ordered Al2CSe0.5S0.5 (I-4, no. 82) / AFQMC on the volume (with the RPA's size correction) / bulk modulus from auxiliary-field quantum Monte Carlo: 114 GPa / AFQMC equilibrium volume: 15.85 Å³/atom / auxiliary-field quantum Monte Carlo correction to the volume: 0.1 %